Calculated properties

According to HSE06, La substituting for Hg (LaHg) in Na2HgO2 in I4/mmm (remark: further charges may be stable) has a (+1/0) donor level above the valence band of 2.26 eV, a (+1/0) donor level below the conduction band of 0.69 eV, a (0/-1) acceptor level above the valence band of 2.64 eV and a (0/-1) acceptor level below the conduction band of 0.32 eV.
At the r2SCAN level, ZnCrIrO6 in P42nm shows a principal EFG component Vzz at the Zn site of 1.16 ×10²¹ V/m², a magnitude of CQ(Zn) of 3.42 MHz, a highest ν_NQR(Zn) of 0.987 MHz, a principal EFG component Vzz at the Cr site of -2.71 ×10²¹ V/m² and a (Vxx − Vyy)/Vzz at the Cr site of 0.06.
At the PBEsol+DMFT level, Cd2LaRh in Cmcm (uniaxial strain ε = +1% along [010]) shows a largest local d moment surviving at long times in the paramagnet of 0.030 μ_B, a maximum instantaneous local moment of a d shell of 1.089 μ_B and a QP mass enhancement of 1.036.
According to r2SCAN+rVV10, LiEuGdTe3 in C2/m has a cell volume per atom of 30.7 Å^3/atom.